Calculated properties

a (100)-oriented Cs₂BaPbV₂O₈ surface (space group P2₁) was studied in r2SCAN meta-GGA, where its surface ionization energy equals 5.21 eV.